First-principles data

crystal; symmetry; theory; result
PbB2SeS3; No. 5; LDA; volume of the conventional unit cell (14 atoms) 262.7 Å³
rock-salt lead monotelluride; -; PBE; "volume of the conventional unit cell 283.4 Å³; number of atoms in the cell 8"
ZnNb5S12; P2/c; optB88-vdW; volume of the conventional unit cell (36 atoms) 717.1 Å³
Zr4CN3; P-3m1; r2SCAN; "volume of the conventional unit cell 100.5 Å³; number of formula units Z 1"
MgV8O20 (magnesium vanadium oxide); No. 6; r2SCAN+rVV10; volume of the conventional unit cell (Z = 1) 353.8 Å³
CaY4N4 (calcium yttrium nitride); No. 11; r2SCAN; volume of the conventional unit cell (18 atoms) 302.6 Å³
Nb-Ir-Ga compound NbIrGa; No. 189; r2SCAN; volume of the conventional unit cell (9 atoms) 139.2 Å³
Ca-Ag-Zn compound Ca4AgZn; No. 123; r2SCAN; volume of the conventional unit cell (6 atoms) 183.1 Å³
Au-Cu compound Au4Cu; No. 139; PBEsol; "volume of the conventional unit cell 158.7 Å³; number of atoms in the cell 10"
TiSnO4 (titanium tin oxide); No. 166; PBEsol; "volume of the conventional unit cell (hexagonal axes) 181.2 Å³; number of atoms in the cell 18"
Hf2ZrScNb4; Cm; PET-OMAD-S (machine-learned potential); "volume of the conventional unit cell 941.6 Å³; number of formula units Z 6; volume per atom 19.62 Å³"
RhIrO4 (rhodium iridium oxide); No. 113; r2SCAN; "volume of the conventional unit cell 126.0 Å³; number of formula units Z 2"
LaY5Al2O12 (lanthanum yttrium aluminum oxide); No. 8; r2SCAN; "volume of the conventional unit cell 537.7 Å³; number of formula units Z 2"
ordered In0.6Al0.4P0.4As0.6; No. 160; PBEsol; "volume of the conventional unit cell (hexagonal axes) 747.5 Å³; number of atoms in the cell 30; volume per atom 24.92 Å³"
NiCuZn3Sb3 (nickel copper zinc antimonide); No. 156; r2SCAN; volume of the conventional unit cell (Z = 1) 151.6 Å³
Sn2PbSi (tin lead silicide); No. 156; PET-OMat-S (machine-learned potential); "volume of the conventional unit cell 269.9 Å³; number of atoms in the cell 8"
SrAl2HfO6; R32; PBEsol; volume of the conventional unit cell (hexagonal axes, 30 atoms) 302.6 Å³
Mn-Ga compound MnGa3; No. 136; r2SCAN; "volume of the conventional unit cell 265.4 Å³; number of formula units Z 4; volume per atom 16.59 Å³"
ordered HgCl0.5I0.5; No. 107; rev-vdW-DF2; "volume of the conventional unit cell 260.8 Å³; number of atoms in the cell 8"
C8H6Cl2O4; No. 62; r2SCAN+rVV10; "volume of the conventional unit cell 854.4 Å³; number of atoms in the cell 80; volume per atom 10.68 Å³"
Y-Cu-Al compound Y3Cu4Al2; No. 12; r2SCAN+SOC; "volume of the conventional unit cell (Z = 2) 342.5 Å³; volume per atom 19.03 Å³"
Ti-Co-Ni-Al compound TiCoNiAl; No. 99; PBE; "volume of the conventional unit cell 50.96 Å³; number of formula units Z 1"
chalcopyrite silver aluminium diselenide; -; LDA; "volume of the conventional unit cell 377.1 Å³; number of formula units Z 4"
YMoO4 (yttrium molybdenum oxide); No. 141; r2SCAN+rVV10; volume of the conventional unit cell (Z = 4) 339.6 Å³